Crystal & Space group & Theory & Result \\
\hline
FeU2Se5 & C2/c & DFT (r2SCAN) & electron mass (at 10° from the normal to the ab plane) 6.6 m_e; electron mass (at 10° from a) 12 m_e; electron mass (along b) 23 m_e \\
Al2Si4O10(O2) & P-1 & r²SCAN+rVV10 & electron mass (at 28° from b) 7.7 m_e; electron mass (at 45° from c) 10 m_e; electron mass (at 38° from the normal to the ab plane) 20 m_e \\
CaNp2Cl8 & C2/m & r²SCAN+rVV10 & electron mass (along b) 15 m_e \\
Hg$_{2}$Zn$_{2}$O$_{2}$(SeO$_{4}$)$_{2}$·H$_{2}$O & Pbcm, orthorhombic & DFT (r2SCAN) & electron mass (along b) 0.33 m_e; electron mass (along a) 0.35 m_e; electron mass (along c) 0.49 m_e \\
C$_{7}$H$_{4}$BrN$_{3}$O$_{2}$ & P2$_{1}$/c, monoclinic & r²SCAN+rVV10 & electron mass (at 20° from [10−1]) 1.3 m_e; electron mass (along b) 8.8 m_e; electron mass (at 36° from the normal to the bc plane) 12 m_e \\
C$_{7}$H$_{5}$ClN$_{2}$O$_{2}$ & P$\bar{1}$, triclinic & r²SCAN+rVV10 & electron mass (at 13° from [1−10]) 1.8 m_e; electron mass (at 13° from [110]) 4.0 m_e; electron mass (at 13° from the normal to the ab plane) 10 m_e \\
RbTl$_{2}$TmI$_{6}$ & R3, rhombohedral & r²SCAN+rVV10 & electron mass (in the ab plane) 3.3 m_e; electron mass (along c) 1.9 m_e \\
BaZr(PO$_{4}$)$_{2}$ & P$\bar{3}$, trigonal & DFT (r2SCAN) & electron mass (in the ab plane) 2.9 m_e; electron mass (along c) 8.6 m_e \\
Ce$_{2}$Br$_{5}$ & P2$_{1}$/m, monoclinic & r²SCAN+U & electron mass (along b) 32 m_e \\
KTlSnSe$_{2}$ & C2/m, monoclinic & r²SCAN+rVV10 & electron mass (along b) 0.27 m_e; electron mass (at 8° from c) 0.31 m_e; electron mass (at 8° from the normal to the bc plane) 1.9 m_e \\
C$_{15}$H$_{15}$IN$_{2}$O$_{4}$ & Cc, monoclinic & r²SCAN+rVV10 & electron mass (at 12° from the normal to the bc plane) 13 m_e \\
Sr$_{3}$Al$_{2}$NpO$_{9}$ & P$\bar{3}$m1, trigonal & DFT (r2SCAN) & electron mass (in the ab plane) 20 m_e; electron mass (along c) 50 m_e \\
Sr$_{2}$CrWO$_{6}$ & I4/mmm, tetragonal & r²SCAN+U & electron mass (in the ab plane) 2.3 m_e; electron mass (along c) 1.8 m_e \\
SrSc$_{2}$Te$_{4}$ & Pnma, orthorhombic & r²SCAN+rVV10 & electron mass (along b) 0.28 m_e; electron mass (along c) 1.0 m_e; electron mass (along a) 1.5 m_e \\
Gd3CuGeS7 & P63 & DFT (r2SCAN) & electron mass (in the ab plane) 2.1 m_e; electron mass (along c) 1.2 m_e \\
C22H36F8I2N2O2 & P-1 & r²SCAN+rVV10 & electron mass (at 7° from a) 24 m_e \\
Tl2Ag2TeS4 & C2/m & DFT (r2SCAN) & electron mass (at 18° from the normal to the bc plane) 0.16 m_e; electron mass (along b) 0.19 m_e; electron mass (at 18° from c) 1.0 m_e \\
ThH₂Se & Pmmn & DFT (r2SCAN) & electron mass (along a) 0.31 m_e; electron mass (along b) 1.0 m_e; electron mass (along c) 5.1 m_e \\
Bi$_{2}$GaAlO$_{6}$ & P2$_{1}$/c, monoclinic & DFT (r2SCAN) & electron mass (at 3° from the normal to the ab plane) 0.38 m_e; electron mass (along b) 0.62 m_e; electron mass (at 3° from a) 1.2 m_e \\
C$_{7}$H$_{9}$AgF$_{4}$O$_{4}$S$_{2}$ & P$\bar{1}$, triclinic & r²SCAN+rVV10 & electron mass (at 4° from c) 6.8 m_e; electron mass (at 7° from b) 24 m_e; electron mass (at 8° from the normal to the bc plane) 46 m_e \\
Cs5NbS4F2 & Amm2 & r²SCAN+rVV10 & electron mass (along c) 1.8 m_e; electron mass (along b) 5.2 m_e; electron mass (along a) 7.9 m_e \\
C$_{21}$H$_{14}$O$_{5}$ & P$\bar{1}$, triclinic & r²SCAN+rVV10 & electron mass (at 7° from [110]) 1.9 m_e; electron mass (at 10° from [1−10]) 3.3 m_e; electron mass (at 7° from the normal to the ab plane) 8.9 m_e \\
ZnBe$_{2}$Te$_{3}$ & Cc, monoclinic & DFT (r2SCAN) & electron mass (along b) 0.27 m_e; electron mass (at 33° from the normal to the bc plane) 0.34 m_e; electron mass (at 33° from c) 1.4 m_e \\
WP$_{5}$O$_{15}$ & P2$_{1}$/m, monoclinic & r²SCAN+U+rVV10 & electron mass (along c) 6.5 m_e \\